First-principles data

BiCdSe2I (space group C2/m)
functional: r²SCAN+SOC
remark: The undoped crystal's own electrons and holes change the coefficient by 10 μV/K or more up to 10¹⁸ per cm³ at 900 K, and the second set's often at heavier doping and lower temperature too. Those values hang on the gap, and on giving electrons and holes the same relaxation time. r2SCAN usually makes a gap too narrow. HSE06 gives these bands a gap of 1.58 eV
ratio of electrical conductivity to relaxation time along the highest-conductivity axis at 600 K without doping: 8.3e-05 ×10¹⁸ per Ω m s
ratio of electrical conductivity to relaxation time along the highest-conductivity axis at 900 K without doping: 0.010 ×10¹⁸ per Ω m s
σ_2/τ (undoped, 600 K): 1.9e-05 ×10¹⁸ per Ω m s
σ_2/τ (undoped, 900 K): 0.0021 ×10¹⁸ per Ω m s
undoped electrical conductivity over relaxation time along the third principal axis at 600 K: 1.7e-05 ×10¹⁸ per Ω m s
undoped electrical conductivity over relaxation time along the third principal axis at 900 K: 0.0018 ×10¹⁸ per Ω m s

hexagonal CoAuS2 (cobalt gold sulfide) (space group P63/mmc)
functional: r²SCAN+SOC
remark: The undoped crystal's own electrons and holes change the coefficient by 10 μV/K or more up to 10¹⁹ per cm³ at 600 K and up to 10²⁰ at 900 K, and the second set's often at heavier doping and lower temperature too. Those values, of which some even have their sign reversed, hang on the gap, and on giving electrons and holes the same relaxation time. r2SCAN usually makes a gap too narrow. HSE06 gives these bands a gap of 1.17 eV
σ_aa/τ at zero doping and T = 300 K: 0.00044 ×10¹⁸ per Ω m s
σ_aa/τ at zero doping and T = 600 K: 0.098 ×10¹⁸ per Ω m s
σ_aa/τ at zero doping and T = 900 K: 0.79 ×10¹⁸ per Ω m s
σ_cc/τ at zero doping and T = 300 K: 0.0011 ×10¹⁸ per Ω m s
σ_cc/τ at zero doping and T = 600 K: 0.25 ×10¹⁸ per Ω m s
σ_cc/τ at zero doping and T = 900 K: 1.9 ×10¹⁸ per Ω m s

tetragonal Cu4SiP8 (space group I41/a)
functional: r²SCAN+SOC
remark: The undoped crystal's own electrons and holes change the coefficient by 10 μV/K or more up to 10¹⁸ per cm³ at 900 K, and the second set's often at heavier doping and lower temperature too. Those values hang on the gap, and on giving electrons and holes the same relaxation time. r2SCAN usually makes a gap too narrow. HSE06 gives these bands a gap of 1.91 eV
σ_aa/τ at zero doping and T = 900 K: 0.0035 ×10¹⁸ per Ω m s
σ_cc/τ at zero doping and T = 900 K: 0.0034 ×10¹⁸ per Ω m s

orthorhombic Sr2VN3 (strontium vanadium nitride) (space group Cmce)
functional: r²SCAN+SOC
σ_aa/τ at zero doping and T = 900 K: 0.00025 ×10¹⁸ per Ω m s
intrinsic b-axis conductivity normalised by the relaxation time τ at 900 K: 3.2e-05 ×10¹⁸ per Ω m s
σ_cc/τ at zero doping and T = 900 K: 6.7e-05 ×10¹⁸ per Ω m s

monoclinic AgMgInSe3 (silver magnesium indium selenide) (space group Cm)
functional: r²SCAN+SOC
remark: The undoped crystal's own electrons and holes change the coefficient by 10 μV/K or more up to 10¹⁸ per cm³ at 600 K and up to 10¹⁹ at 900 K, and the second set's often at heavier doping and lower temperature too. Those values hang on the gap, and on giving electrons and holes the same relaxation time. r2SCAN usually makes a gap too narrow. HSE06 gives these bands a gap of 1.21 eV
ratio of electrical conductivity to relaxation time along the highest-conductivity axis at 600 K without doping: 0.011 ×10¹⁸ per Ω m s
ratio of electrical conductivity to relaxation time along the highest-conductivity axis at 900 K without doping: 0.17 ×10¹⁸ per Ω m s
σ_2/τ (undoped, 600 K): 0.0064 ×10¹⁸ per Ω m s
σ_2/τ (undoped, 900 K): 0.099 ×10¹⁸ per Ω m s
undoped electrical conductivity over relaxation time along the third principal axis at 600 K: 0.0054 ×10¹⁸ per Ω m s
undoped electrical conductivity over relaxation time along the third principal axis at 900 K: 0.083 ×10¹⁸ per Ω m s

orthorhombic Hg2CdTe2S (space group Cmc21)
functional: r²SCAN+SOC
remark: The undoped crystal's own electrons and holes change the coefficient by 10 μV/K or more up to 10¹⁸ per cm³ at 300 K, up to 10¹⁹ at 600 K and up to 10²⁰ at 900 K, and the second set's often at heavier doping and lower temperature too. Those values, of which some even have their sign reversed, hang on the gap, and on giving electrons and holes the same relaxation time. r2SCAN usually makes a gap too narrow. HSE06 gives these bands a gap of 0.47 eV
σ_aa/τ at zero doping and T = 300 K: 0.16 ×10¹⁸ per Ω m s
σ_aa/τ at zero doping and T = 600 K: 0.79 ×10¹⁸ per Ω m s
σ_aa/τ at zero doping and T = 900 K: 1.7 ×10¹⁸ per Ω m s
intrinsic b-axis conductivity normalised by the relaxation time τ at 300 K: 0.14 ×10¹⁸ per Ω m s
intrinsic b-axis conductivity normalised by the relaxation time τ at 600 K: 0.70 ×10¹⁸ per Ω m s
intrinsic b-axis conductivity normalised by the relaxation time τ at 900 K: 1.5 ×10¹⁸ per Ω m s

trigonal BaSrAg2P2 (barium strontium silver phosphide) (space group P-3m1)
functional: r²SCAN+SOC
remark: The undoped crystal's own electrons and holes change the coefficient by 10 μV/K or more up to 10¹⁹ per cm³ at 600 K and up to 10¹⁹ at 900 K, and the second set's often at heavier doping and lower temperature too. Those values hang on the gap, and on giving electrons and holes the same relaxation time. r2SCAN usually makes a gap too narrow. HSE06 gives these bands a gap of 0.72 eV
ratio of electrical conductivity to relaxation time at 300 K without doping: 0.0024 ×10¹⁸ per Ω m s
ratio of electrical conductivity to relaxation time at 600 K without doping: 0.27 ×10¹⁸ per Ω m s
ratio of electrical conductivity to relaxation time at 900 K without doping: 1.6 ×10¹⁸ per Ω m s

monoclinic BeSiAsP (space group Cc)
functional: r²SCAN+SOC
ratio of electrical conductivity to relaxation time along the highest-conductivity axis at 600 K without doping: 3.5e-05 ×10¹⁸ per Ω m s
ratio of electrical conductivity to relaxation time along the highest-conductivity axis at 900 K without doping: 0.0046 ×10¹⁸ per Ω m s
σ_2/τ (undoped, 600 K): 2.8e-05 ×10¹⁸ per Ω m s
σ_2/τ (undoped, 900 K): 0.0039 ×10¹⁸ per Ω m s
undoped electrical conductivity over relaxation time along the third principal axis at 600 K: 2.3e-05 ×10¹⁸ per Ω m s
undoped electrical conductivity over relaxation time along the third principal axis at 900 K: 0.0032 ×10¹⁸ per Ω m s

MgHg2CdTe4 (space group I-42m)
functional: r²SCAN+SOC
remark: The undoped crystal's own electrons and holes change the coefficient by 10 μV/K or more up to 10¹⁸ per cm³ at 600 K and up to 10¹⁹ at 900 K, and the second set's often at heavier doping and lower temperature too. Those values, of which some even have their sign reversed, hang on the gap, and on giving electrons and holes the same relaxation time. r2SCAN usually makes a gap too narrow. HSE06 gives these bands a gap of 0.85 eV
ratio of electrical conductivity to relaxation time at 300 K without doping: 5.8e-05 ×10¹⁸ per Ω m s
ratio of electrical conductivity to relaxation time at 600 K without doping: 0.023 ×10¹⁸ per Ω m s
ratio of electrical conductivity to relaxation time at 900 K without doping: 0.20 ×10¹⁸ per Ω m s

orthorhombic BaAu2SnS4 (barium gold tin sulfide) (space group I222)
functional: HSE06+SOC
ratio of electrical conductivity to relaxation time at 900 K without doping: 0.00042 ×10¹⁸ per Ω m s

monoclinic ordered Sc2Se2.5S0.5 (space group C2/m)
functional: HSE06+SOC
ratio of electrical conductivity to relaxation time along the highest-conductivity axis at 300 K without doping: 0.0012 ×10¹⁸ per Ω m s
ratio of electrical conductivity to relaxation time along the highest-conductivity axis at 600 K without doping: 0.16 ×10¹⁸ per Ω m s
ratio of electrical conductivity to relaxation time along the highest-conductivity axis at 900 K without doping: 1.0 ×10¹⁸ per Ω m s
σ_2/τ (undoped, 300 K): 0.0012 ×10¹⁸ per Ω m s
σ_2/τ (undoped, 600 K): 0.15 ×10¹⁸ per Ω m s
σ_2/τ (undoped, 900 K): 0.98 ×10¹⁸ per Ω m s

monoclinic AgHg2InS4 (silver mercury indium sulfide) (space group Cm)
functional: HSE06+SOC
ratio of electrical conductivity to relaxation time along the highest-conductivity axis at 600 K without doping: 0.0066 ×10¹⁸ per Ω m s
ratio of electrical conductivity to relaxation time along the highest-conductivity axis at 900 K without doping: 0.11 ×10¹⁸ per Ω m s
σ_2/τ (undoped, 600 K): 0.0051 ×10¹⁸ per Ω m s
σ_2/τ (undoped, 900 K): 0.087 ×10¹⁸ per Ω m s
undoped electrical conductivity over relaxation time along the third principal axis at 600 K: 0.0047 ×10¹⁸ per Ω m s
undoped electrical conductivity over relaxation time along the third principal axis at 900 K: 0.081 ×10¹⁸ per Ω m s

alpha-PbO2
functional: r²SCAN+SOC
remark: The undoped crystal's own electrons and holes change the coefficient by 10 μV/K or more up to 10²¹ per cm³ at 300 K, up to 10²¹ at 600 K and up to 10²¹ at 900 K, and the second set's often at heavier doping and lower temperature too. Those values, of which some even have their sign reversed, hang on the overlap, and on giving electrons and holes the same relaxation time. r2SCAN can close a real gap
ratio of electrical conductivity to relaxation time at 300 K without doping: 3.2 ×10¹⁸ per Ω m s
ratio of electrical conductivity to relaxation time at 600 K without doping: 8.1 ×10¹⁸ per Ω m s
ratio of electrical conductivity to relaxation time at 900 K without doping: 14 ×10¹⁸ per Ω m s

orthorhombic La4N2S3 (space group Pnnm)
functional: r²SCAN+SOC
σ_aa/τ at zero doping and T = 900 K: 0.0018 ×10¹⁸ per Ω m s
intrinsic b-axis conductivity normalised by the relaxation time τ at 900 K: 0.00048 ×10¹⁸ per Ω m s
σ_cc/τ at zero doping and T = 900 K: 0.0015 ×10¹⁸ per Ω m s

orthorhombic BaAgScSe2S (space group Cmcm)
functional: r²SCAN+SOC
ratio of electrical conductivity to relaxation time at 600 K without doping: 2e-05 ×10¹⁸ per Ω m s
ratio of electrical conductivity to relaxation time at 900 K without doping: 0.0023 ×10¹⁸ per Ω m s

tetragonal Ni2W(CN)8 (space group I4/mcm)
functional: r²SCAN+SOC
remark: The undoped crystal's own electrons and holes change the coefficient by 10 μV/K or more up to 10¹⁸ per cm³ at 900 K, and the second set's often at heavier doping and lower temperature too. Those values hang on the gap, and on giving electrons and holes the same relaxation time. r2SCAN usually makes a gap too narrow
σ_aa/τ at zero doping and T = 600 K: 3.8e-05 ×10¹⁸ per Ω m s
σ_aa/τ at zero doping and T = 900 K: 0.0023 ×10¹⁸ per Ω m s
σ_cc/τ at zero doping and T = 600 K: 7.3e-05 ×10¹⁸ per Ω m s

monoclinic Na5GaGe2 (sodium gallium germanide) (space group P21/m)
functional: r²SCAN+SOC
remark: The undoped crystal's own electrons and holes change the coefficient by 10 μV/K or more up to 10¹⁹ per cm³ at 600 K and up to 10²⁰ at 900 K, and the second set's often at heavier doping and lower temperature too. Those values, of which some even have their sign reversed, hang on the gap, and on giving electrons and holes the same relaxation time. r2SCAN usually makes a gap too narrow. HSE06 gives these bands a gap of 0.38 eV
ratio of electrical conductivity to relaxation time along the highest-conductivity axis at 300 K without doping: 0.00083 ×10¹⁸ per Ω m s
ratio of electrical conductivity to relaxation time along the highest-conductivity axis at 600 K without doping: 0.13 ×10¹⁸ per Ω m s
ratio of electrical conductivity to relaxation time along the highest-conductivity axis at 900 K without doping: 0.91 ×10¹⁸ per Ω m s
σ_2/τ (undoped, 300 K): 0.00074 ×10¹⁸ per Ω m s
σ_2/τ (undoped, 600 K): 0.11 ×10¹⁸ per Ω m s
σ_2/τ (undoped, 900 K): 0.68 ×10¹⁸ per Ω m s

orthorhombic Ba2MgBi2 intermetallic (space group Ibam)
functional: r²SCAN+SOC
remark: The undoped crystal's own electrons and holes change the coefficient by 10 μV/K or more up to 10¹⁸ per cm³ at 600 K and up to 10¹⁹ at 900 K, and the second set's often at heavier doping and lower temperature too. Those values hang on the gap, and on giving electrons and holes the same relaxation time. r2SCAN usually makes a gap too narrow. HSE06 gives these bands a gap of 0.51 eV
ratio of electrical conductivity to relaxation time at 300 K without doping: 0.00050 ×10¹⁸ per Ω m s
ratio of electrical conductivity to relaxation time at 600 K without doping: 0.080 ×10¹⁸ per Ω m s
ratio of electrical conductivity to relaxation time at 900 K without doping: 0.60 ×10¹⁸ per Ω m s

rhombohedral ordered CdTe0.25S0.75 (space group R3m)
functional: HSE06+SOC
σ_aa/τ at zero doping and T = 300 K: 0.0011 ×10¹⁸ per Ω m s
σ_aa/τ at zero doping and T = 600 K: 0.091 ×10¹⁸ per Ω m s
σ_aa/τ at zero doping and T = 900 K: 0.47 ×10¹⁸ per Ω m s
σ_cc/τ at zero doping and T = 300 K: 0.00064 ×10¹⁸ per Ω m s
σ_cc/τ at zero doping and T = 600 K: 0.055 ×10¹⁸ per Ω m s
σ_cc/τ at zero doping and T = 900 K: 0.29 ×10¹⁸ per Ω m s

orthorhombic TiPdSi (titanium palladium silicide) (space group Pnma)
functional: r²SCAN+SOC
remark: The undoped crystal's own electrons and holes change the coefficient by 10 μV/K or more up to 10²¹ per cm³ at 300 K, up to 10²¹ at 600 K and up to 10²¹ at 900 K, and the second set's often at heavier doping and lower temperature too. Those values hang on the overlap, and on giving electrons and holes the same relaxation time. HSE06 gives these bands no gap
ratio of electrical conductivity to relaxation time at 300 K without doping: 21 ×10¹⁸ per Ω m s
ratio of electrical conductivity to relaxation time at 600 K without doping: 29 ×10¹⁸ per Ω m s
ratio of electrical conductivity to relaxation time at 900 K without doping: 37 ×10¹⁸ per Ω m s

monoclinic In2GeSe4 (space group C2/m)
functional: HSE06+SOC
undoped electrical conductivity over relaxation time along the third principal axis at 300 K: 3.1e-05 ×10¹⁸ per Ω m s
undoped electrical conductivity over relaxation time along the third principal axis at 600 K: 0.022 ×10¹⁸ per Ω m s
undoped electrical conductivity over relaxation time along the third principal axis at 900 K: 0.26 ×10¹⁸ per Ω m s

monoclinic YAgSeS (space group P21)
functional: r²SCAN+SOC
ratio of electrical conductivity to relaxation time at 900 K without doping: 0.00057 ×10¹⁸ per Ω m s

In2Te2Se (space group I41md)
functional: r²SCAN+SOC
σ_aa/τ at zero doping and T = 900 K: 0.0015 ×10¹⁸ per Ω m s
σ_cc/τ at zero doping and T = 900 K: 0.00057 ×10¹⁸ per Ω m s

trigonal InSiSe3 (space group P-31m)
functional: HSE06+SOC
σ_aa/τ at zero doping and T = 900 K: 0.00041 ×10¹⁸ per Ω m s
σ_cc/τ at zero doping and T = 900 K: 0.00038 ×10¹⁸ per Ω m s

BaRh2Si9 (space group C2/c)
functional: r²SCAN+SOC
remark: The undoped crystal's own electrons and holes change the coefficient by 10 μV/K or more up to 10¹⁹ per cm³ at 300 K, up to 10²⁰ at 600 K and up to 10²⁰ at 900 K, and the second set's often at heavier doping and lower temperature too. Those values hang on the gap, and on giving electrons and holes the same relaxation time. HSE06 gives these bands a gap of 0.33 eV
undoped electrical conductivity over relaxation time along the third principal axis at 300 K: 0.088 ×10¹⁸ per Ω m s
undoped electrical conductivity over relaxation time along the third principal axis at 600 K: 0.95 ×10¹⁸ per Ω m s
undoped electrical conductivity over relaxation time along the third principal axis at 900 K: 2.9 ×10¹⁸ per Ω m s

stannite-type Cu2ZnSiS4
functional: r²SCAN+SOC
ratio of electrical conductivity to relaxation time at 900 K without doping: 0.00028 ×10¹⁸ per Ω m s

monoclinic NiHf2S4 (nickel hafnium sulfide) (space group Cm)
functional: r²SCAN+SOC
remark: The undoped crystal's own electrons and holes change the coefficient by 10 μV/K or more up to 10¹⁸ per cm³ at 300 K, up to 10¹⁹ at 600 K and up to 10²⁰ at 900 K, and the second set's often at heavier doping and lower temperature too. Those values, of which some even have their sign reversed, hang on the gap, and on giving electrons and holes the same relaxation time. r2SCAN usually makes a gap too narrow. HSE06 gives these bands a gap of 0.88 eV
undoped electrical conductivity over relaxation time along the third principal axis at 300 K: 0.0075 ×10¹⁸ per Ω m s
undoped electrical conductivity over relaxation time along the third principal axis at 600 K: 0.30 ×10¹⁸ per Ω m s
undoped electrical conductivity over relaxation time along the third principal axis at 900 K: 1.3 ×10¹⁸ per Ω m s

pseudocubic Si3P4 (space group P-43m)
functional: r²SCAN+SOC
remark: The undoped crystal's own electrons and holes change the coefficient by 10 μV/K or more up to 10¹⁸ per cm³ at 600 K and up to 10¹⁹ at 900 K, and the second set's often at heavier doping and lower temperature too. Those values hang on the gap, and on giving electrons and holes the same relaxation time. r2SCAN usually makes a gap too narrow. HSE06 gives these bands a gap of 1.02 eV
ratio of electrical conductivity to relaxation time at 300 K without doping: 2.7e-05 ×10¹⁸ per Ω m s
ratio of electrical conductivity to relaxation time at 600 K without doping: 0.037 ×10¹⁸ per Ω m s
ratio of electrical conductivity to relaxation time at 900 K without doping: 0.53 ×10¹⁸ per Ω m s

orthorhombic TaRhGe (tantalum rhodium germanide) (space group Pnma)
functional: HSE06+SOC
ratio of electrical conductivity to relaxation time at 300 K without doping: 43 ×10¹⁸ per Ω m s
ratio of electrical conductivity to relaxation time at 600 K without doping: 47 ×10¹⁸ per Ω m s
ratio of electrical conductivity to relaxation time at 900 K without doping: 51 ×10¹⁸ per Ω m s

tetragonal Sc2Rh5SiB2 (space group P4/mbm)
functional: HSE06+SOC
ratio of electrical conductivity to relaxation time at 300 K without doping: 250 ×10¹⁸ per Ω m s
ratio of electrical conductivity to relaxation time at 600 K without doping: 250 ×10¹⁸ per Ω m s
ratio of electrical conductivity to relaxation time at 900 K without doping: 240 ×10¹⁸ per Ω m s

monoclinic CaBiCuS3 (calcium bismuth copper sulfide) (space group P21/m)
functional: HSE06+SOC
ratio of electrical conductivity to relaxation time along the highest-conductivity axis at 600 K without doping: 0.00023 ×10¹⁸ per Ω m s
ratio of electrical conductivity to relaxation time along the highest-conductivity axis at 900 K without doping: 0.016 ×10¹⁸ per Ω m s
σ_2/τ (undoped, 600 K): 4.6e-05 ×10¹⁸ per Ω m s
σ_2/τ (undoped, 900 K): 0.0031 ×10¹⁸ per Ω m s
undoped electrical conductivity over relaxation time along the third principal axis at 600 K: 5.3e-06 ×10¹⁸ per Ω m s
undoped electrical conductivity over relaxation time along the third principal axis at 900 K: 0.00046 ×10¹⁸ per Ω m s

hexagonal YMgIn intermetallic (space group P-62m)
functional: HSE06+SOC
σ_aa/τ at zero doping and T = 300 K: 37 ×10¹⁸ per Ω m s
σ_aa/τ at zero doping and T = 600 K: 38 ×10¹⁸ per Ω m s
σ_aa/τ at zero doping and T = 900 K: 40 ×10¹⁸ per Ω m s
σ_cc/τ at zero doping and T = 300 K: 100 ×10¹⁸ per Ω m s
σ_cc/τ at zero doping and T = 600 K: 100 ×10¹⁸ per Ω m s
σ_cc/τ at zero doping and T = 900 K: 100 ×10¹⁸ per Ω m s